First-principles data

formula	symmetry	case	functional	remark	work function [eV]
(001)-oriented ScTa$_{4}$B$_{6}$ surface	Cmmm	outermost layer Ta$_{2}$B$_{4}$, subsurface ScTa$_{2}$B$_{2}$	r²SCAN	-	4.51
SnMoTe$_{4}$	-	two-dimensional (2D) nanosheet	optB86b-vdW	doubtful	4.56
(10$\bar{1}$0)-oriented Ca$_{9}$Bi$_{3}$N$_{2}$ surface	P$\bar{3}$m1	outermost layer half a layer of CaBi, subsurface 2 Ca	r2SCAN+rVV10	-	2.98
(100)-oriented C1b MnRhSb surface	-	outermost layer half a layer of Rh, subsurface MnSb	r²SCAN	-	4.20
(10$\bar{1}$0)-oriented WC-type RuB surface	-	outermost layer Ru, subsurface B	r²SCAN	-	4.69
YRhIr	Imma	(011) surface, ending in Y over RhIr2	r²SCAN	-	2.13
(101)-oriented V$_{3}$Au$_{2}$ surface	I4/mmm	outermost layer half a layer of Au, subsurface V	r²SCAN	-	3.96
(010)-oriented Fe$_{3}$Al$_{3}$Si$_{2}$ surface	P$\bar{1}$	outermost layer 2 Al, subsurface Fe	r²SCAN	-	4.29
LiTaNb2N4	Pnnm	(100) surface	r²SCAN	-	3.48
(10$\bar{1}$0)-oriented Sc$_{4}$ZrP$_{5}$ surface	P6$_{3}$/mmc	-	r²SCAN	-	3.98
TiCl$_{3}$	-	two-dimensional (2D) nanosheet, +4% uniaxial strain along the shortest lattice vector, other dimensions fixed	PBEsol	-	5.08
(012)-oriented Ni$_{2}$PtGa$_{3}$ surface	P2$_{1}$2$_{1}$2$_{1}$	treated as non-magnetic	r²SCAN	-	4.79
(100)-oriented Hf$_{2}$B$_{3}$ surface	Cmcm	6.9 Å slab	HSEsol	-	4.65
(111)-oriented antiperovskite La$_{3}$InN surface	-	outermost layer La$_{3}$In, subsurface N	r2SCAN+rVV10	-	3.11
(100)-oriented L12 Pt$_{3}$In surface	Pm$\bar{3}$m	outermost layer PtIn, subsurface 2 Pt	r²SCAN	-	4.54
(110)-oriented AuAg$_{4}$ surface	I4/m	13.6 Å slab	WC	-	4.19
(100)-oriented WPtAu surface	P4/nmm	5.5 Å slab	HSEsol	-	5.07
(010)-oriented TaW$_{2}$Mo surface	Immm	6.7 Å slab	vdW-DF3-opt1	-	4.94
(110)-oriented LiCo$_{5}$S$_{8}$ surface	F$\bar{4}$3m	-	r²SCAN	-	5.30
(116)-oriented ZrGeSi surface	I4$_{1}$/amd	-	r²SCAN	-	4.31
Y3Co11B4	P6/mmm	(10-10) surface, ending in Y3Co3 over CoB2	r²SCAN	-	3.86
(111)-oriented B2 ScAl surface	Pm$\bar{3}$m	outermost layer Sc, subsurface Al	r²SCAN	-	2.54
(001)-oriented Hf$_{2}$Pd surface	I4/mmm	-	r²SCAN	-	4.37
(021)-oriented Sc$_{3}$Cu surface	Pnma	-	r²SCAN	-	3.59